First-principles data

- K2FeGe3Se8 (P21): r2SCANh magnetic moment per formula unit 0.00 μB
- Ba6Sr2Pt (Fm-3m): DFT-r2SCAN total spin moment 0.82 μB per formula unit